{"compound": "PdAg2F6", "space_group": "P42/mnm", "system": "hole transport", "method": "r2SCAN+SOC", "remark": "The undoped crystal's own electrons and holes change the coefficient by 10 μV/K or more up to 10¹⁸ per cm³ at 600 K and up to 10²⁰ at 900 K, and the second set's often at heavier doping and lower temperature too. Those values, of which some even have their sign reversed, hang on the gap, and on giving electrons and holes the same relaxation time. r2SCAN usually makes a gap too narrow; The holes are so heavy that they may hop rather than move in bands, which the calculation assumes", "thermopower at 900 K for a doping level of 1e+18 cm⁻³ [μV/K]": -418, "thermopower at 900 K for a doping level of 1e+20 cm⁻³ [μV/K]": 483, "thermopower at 900 K for a doping level of 1e+21 cm⁻³ [μV/K]": 301}